Within r²SCAN, orthorhombic Mn6CoRu5 (Immm, No. 71) is found to have a saturation magnetisation μ_0M_s of 1.46 T and a DOS spin polarization at EF of 68 %.